Simulation summary

r2SCAN run on La3Pt8Zn in R3m finished: lightness (L*) = 77, CIE a* = -2, b* (CIELAB color) = -2, CIELAB chroma C* = 3
r2SCAN run on tetragonal BeAl2SiN4 in I-42m, no. 121 finished: rms vibrational amplitude of beryllium along a single axis at T = 0 K = 0.061 Å, rms vibrational amplitude of aluminum along a single axis at T = 0 K = 0.041 Å, rms vibrational amplitude of silicon along a single axis at T = 0 K = 0.038 Å, rms vibrational amplitude of nitrogen along a single axis at T = 0 K = 0.047 Å
r2SCAN+U run on rhombohedral MnZrO3 in R3c, no. 161 finished: valence-band hole effective mass within the ab plane = 12 mₑ, c-axis hole effective mass = 3.7 mₑ
r2SCAN run on tetragonal TiRu4Ga3 in I4/mmm, no. 139 (remark: metallic, and in good metals electrons carry most of the heat) finished: bulk modulus divided by modulus of rigidity = 2.13, longitudinal sound velocity = 6.10 km s⁻¹, speed of sound (transverse waves) = 3.28 km s⁻¹, Debye-averaged speed of sound = 3.66 km s⁻¹, Debye temperature = 455 K, minimum lattice contribution to the thermal conductivity = 1.2 W/(m·K)
r2SCAN run on Sc2CoSn2 in I41/amd finished: net spin moment = 0.20 μB/atom
HSE06 run on triclinic C8H13CdCl2N5O4 in P-1, no. 2 finished: computed band gap = 4.45 eV
r2SCAN run on Y2PS in P4/mmm finished: phosphorus electric field gradient (V_zz) = 0.39 ×10²¹ V/m², asymmetry parameter η of the P EFG tensor = 0.00, sulfur electric field gradient (V_zz) = -0.83 ×10²¹ V/m², asymmetry parameter η of the S EFG tensor = 0.00, absolute value of the nuclear quadrupole coupling constant of sulfur = 1.39 MHz, highest nuclear quadrupole resonance frequency of sulfur = 0.696 MHz
r2SCAN run on tetragonal NiRh5Al4 in P4/mmm, no. 123 finished: PDOS(E_F) of nickel 3d orbitals per eV per atom of Ni = 0.95, PDOS(E_F) of rhodium 4d orbitals per eV per atom of Rh = 0.33, PDOS(E_F) of aluminum 3p orbitals per eV per atom of Al = 0.086
r2SCAN run on YBiO4 in P2/c finished: rms vibrational amplitude of yttrium along a single axis at T = 298 K = 0.069 Å, rms vibrational amplitude of bismuth along a single axis at T = 298 K = 0.067 Å, rms vibrational amplitude of oxygen along a single axis at T = 298 K = 0.087 Å
vdW-DF run on monoclinic Ga4AlAs3Sb2 in Cm, no. 8, neutral V(As) defect (next to 1 Al and 3 Ga), supercell size: 30 atoms, reference: pure elements (remark: doubtful: it includes the strain energy of another functional's geometry) finished: defect formation energy = 2.51 eV
r2SCAN run on cubic Nb3Ru in Fm-3m, no. 225 finished: n(Nb 4d) per atom summed over filled states = 4.2, Nb 4d-band center vs. E_F (occupied states) = -2.17 eV, n(Ru 4d) per atom summed over filled states = 7.2, Ru 4d-band center vs. E_F (occupied states) = -2.88 eV
r2SCAN+U run on monoclinic K2UI2Br4 in C2/m, no. 12 finished: n(K 3p) per atom summed over filled states = 6.0, VBM-referenced center of mass of the occupied K 3p partial DOS = -12.98 eV, n(U 6d) per atom summed over filled states = 2.3, n(U 5f) per atom summed over filled states = 2.8, VBM-referenced center of mass of the occupied U 5f partial DOS = -0.68 eV, n(I 5p) per atom summed over filled states = 5.4
r2SCAN run on orthorhombic Y3Ru3Ga in Cmcm, no. 63 finished: unscreened free-carrier plasma energy ħω_p = 2.67 eV, lowest principal unscreened plasma frequency = 2.41 eV, lowest volume plasmon energy E_p = 13.91 eV, −Re(ε)/Im(ε) at a wavelength of 633 nm = 0.05, solar absorptance at zero transmittance = 42 %, daylight transmission at 10 nm thickness = 22 %
r2SCAN run on Hf8Co2Pt in C2/m finished: ⟨q_Bader⟩(Hf) = 0.89 e, ⟨q_Bader⟩(Co) = -2.23 e, ⟨q_Bader⟩(Pt) = -2.66 e
r2SCAN run on orthorhombic V4MoFe3 in Pmmm, no. 47 finished: net spin moment = 0.28 μB/atom
HSE06 + SOC run on Pb3O4 in Pbam finished: intrinsic σ/τ at 900 K = 5.7e-05 ×10¹⁸ per Ω m s